Computed values

| Compound | Symmetry | Functional | Net magnetic moment [μB per formula unit] |
|---|---|---|---|
| hexagonal intermetallic Hf2V3Ru | P6_3/mmc | DFT-PBE | 0.00 |